- Li<sub>2</sub>TiCrS<sub>4</sub> (P2/m): DFT (r2SCAN) average distance from the Li site to its 6 nearest neighbors 2.610 Å